When Ba2PdTe (space group R-3m) is calculated with hybrid DFT (HSE06), the unit cell volume (hexagonal axes, Z = 3) is 476.8 Å³ and the volume per atom is 39.73 Å³. When Sn3S2Se (space group P-3m1, no. 164) is calculated with PET-OMAD-S (machine-learned potential), the volume of the conventional unit cell (12 atoms) is 293.6 Å³. When MgZnH2F2 (space group Cmmm, no. 65) is calculated with DFT (PBEsol), the volume of the conventional unit cell is 125.3 Å³ and the number of atoms in the cell is 12. We ran DFT (PBEsol) on PbZrO3 (space group Pbam) and found that its unit cell volume is 565.5 Å³, its number of formula units Z is 8 and its volume per atom is 14.14 Å³. When Cs2MnInF6 (space group P42/mmc) is calculated with DFT (r2SCAN), the volume of the conventional unit cell (40 atoms) is 739.6 Å³. When Fe7CoPtNi5 (space group P4mm, no. 99) is calculated with PET-OMat-S (machine-learned potential), the cell volume is 160.3 Å³, the number of atoms in the cell is 14 and the volume per atom is 11.45 Å³. We ran DFT (r2SCAN) on KNa8In4 (space group I4/mmm, no. 139) and found that its unit cell volume (Z = 2) is 822.4 Å³ and its volume per atom is 31.63 Å³. When Pd6NiAl2 (space group Fmmm, no. 69) is calculated with SevenNet-0 (machine-learned potential) (remark: doubtful: it relaxed to a cell whose proportions differ from the given one's by over 8%), the conventional cell volume (36 atoms) is 519.6 Å³. We ran hybrid DFT (HSE06) on Mg2TaCu (space group I4/mmm, no. 139) and found that its conventional cell volume is 275.7 Å³, its number of atoms in the cell is 16 and its volume per atom is 17.23 Å³. We ran MACE-MPA-0 (machine-learned potential) on Si3C (space group Cmcm, no. 63) (remark: doubtful: it relaxed to a cell whose proportions differ from the given one's by over 8%) and found that its unit cell volume is 235.6 Å³, its number of atoms in the cell is 16 and its volume per atom is 14.73 Å³. When BaSi3O7 (space group Ama2, no. 40) is calculated with DFT (r2SCAN), the unit cell volume (Z = 8) is 1310 Å³ and the volume per atom is 14.89 Å³. When BiSb7 (space group R3m, no. 160) is calculated with DFT (r2SCAN), the unit cell volume (hexagonal axes) is 778.7 Å³, the number of formula units Z is 3 and the volume per atom is 32.45 Å³. We ran optB86b-vdW on HfTe3 (space group P21/m) and found that its conventional cell volume (8 atoms) is 230.1 Å³. We ran vdW-DF-C09 on Rb2SeI6 (space group Fm-3m) and found that its unit cell volume (36 atoms) is 1414 Å³ and its volume per atom is 39.27 Å³. We ran DFT (r2SCAN) on HfFe2Si2 (space group Pbcm) and found that its unit cell volume (Z = 4) is 263.0 Å³. We ran hybrid DFT (HSE06) on In3Al2BP6 (space group P3m1, no. 156) and found that its unit cell volume (Z = 1) is 258.2 Å³ and its volume per atom is 21.51 Å³. When HfZr4MoSi4 (space group P4/m, no. 83) is calculated with BEEF-vdW, the cell volume V (Z = 1) is 178.3 Å³. We ran PET-MAD-S 1.6 (machine-learned potential) on CaMgLaAg (space group P4mm, no. 99) and found that its unit-cell volume (4 atoms) is 115.3 Å³. When Mg3Co3(AsO4)4 (space group P21/c, no. 14) is calculated with r2SCAN+U, the cell volume is 631.3 Å³, the number of formula units Z is 2 and the volume per atom is 12.14 Å³. We ran DFT (PBEsol) on Sr2RuH6 (space group Fm-3m) and found that its unit cell volume (36 atoms) is 425.2 Å³. We ran hybrid DFT (HSE06) on Hf2Te (space group I4/mmm) and found that its volume of the conventional unit cell is 130.5 Å³ and its number of atoms in the cell is 6. We ran OFR2 on FePd2Se2 (space group Ibam, no. 72) and found that its unit-cell volume is 314.8 Å³ and its number of formula units Z is 4. When MgZnO2 (space group P-4m2, no. 115) is calculated with DFT (PBE), the volume of the conventional unit cell is 49.07 Å³ and the number of formula units Z is 1. When Mo2SSe3 (space group P3m1) is calculated with GFN1-xTB (tight binding) (remark: doubtful: it relaxed to a cell whose proportions differ from the given one's by over 8%), the cell volume is 117.7 Å³ and the number of atoms in the cell is 6.